First-principles data

In4GaSn5 (Cmmm)
functional: DFT-r2SCAN
energy above the convex hull: 135 meV/atom
energy of cohesion: 2.74 eV/atom
N(EF): 0.50 per eV per atom
unenhanced Sommerfeld coefficient γ: 11.9 mJ/(mol K²)
calculated density: 7.17 g/cm³
spin-orbit-corrected formation energy per atom: 0.139 eV/atom

Co6Pt12Cu (R-3)
functional: DFT-r2SCAN
energy above the convex hull: 53 meV/atom
energy of cohesion: 5.39 eV/atom
N(EF): 0.77 per eV per atom
unenhanced Sommerfeld coefficient γ: 34.6 mJ/(mol K²)
calculated density: 17.22 g/cm³
spin-orbit-corrected formation energy per atom: -0.091 eV/atom

NiCo3F8 (P1)
functional: r²SCAN+U
50 K vibrational entropy: 25 J/(mol K)
100 K vibrational entropy: 86 J/(mol K)
200 K vibrational entropy: 210 J/(mol K)
298 K vibrational entropy: 306 J/(mol K)
600 K vibrational entropy: 498 J/(mol K)
1000 K vibrational entropy: 647 J/(mol K)

CoSn2 (I4/mcm)
functional: PBEsol+DMFT
coefficient of the T-linear term in the electronic heat capacity: 4.764 mJ/(mol K²)

V3Rh5Pd (P63/mcm)
functional: DFT-r2SCAN
energy above the convex hull: 61 meV/atom
energy of cohesion: 5.39 eV/atom
N(EF): 0.84 per eV per atom
unenhanced Sommerfeld coefficient γ: 17.91 mJ/(mol K²)
calculated density: 10.37 g/cm³

Hf4ZrMn5 (P4/mmm)
functional: PBEsol+DMFT
coefficient of the T-linear term in the electronic heat capacity: 96.59 mJ/(mol K²)

Sn2SeS3 (Cm)
functional: r²SCAN+rVV10
constant-volume heat capacity (Cv, 50 K): 36.6 J/(mol K)
constant-volume heat capacity (Cv, 100 K): 83.4 J/(mol K)
constant-volume heat capacity (Cv, 200 K): 125.4 J/(mol K)
constant-volume heat capacity (Cv, 298 K): 138.0 J/(mol K)
constant-volume heat capacity (Cv, 600 K): 146.4 J/(mol K)
constant-volume heat capacity (Cv, 1000 K): 148.8 J/(mol K)

VMo2N3 (R32)
functional: PBEsol+DMFT
coefficient of the T-linear term in the electronic heat capacity: 9.492 mJ/(mol K²)